DFT results

| compound | space group | functional | result |
|---|---|---|---|
| Heusler Rh2MnSn | - | r2SCAN | unit cell volume 244.5 Å³; number of atoms in the cell 16 |
| PbSnSe2 | #160 | r²SCAN+rVV10 | unit cell volume (hexagonal axes, Z = 3) 345.9 Å³; volume per atom 28.82 Å³ |
| BaAuIn2Si | #107 | PBEsol | unit cell volume (Z = 2) 244.2 Å³ |
| GaVC2 | #186 | r²SCAN+rVV10 | unit cell volume (Z = 2) 95.09 Å³; volume per atom 11.89 Å³ |
| TiNbCu6 | P4/mmm | r²SCAN+rVV10 | unit cell volume (8 atoms) 101.8 Å³; volume per atom 12.72 Å³ |
| chlorargyrite (AgCl) | - | PBE | unit cell volume (8 atoms) 176.2 Å³; volume per atom 22.02 Å³ |
| RbCoI4 | #2 | r²SCAN+U+rVV10 | unit cell volume (Z = 2) 500.3 Å³ |
| Zn2SnSeS3 | #8 | PET-MAD-S 1.6+D3(BJ) (machine-learned potential) | unit cell volume (Z = 2) 319.3 Å³ |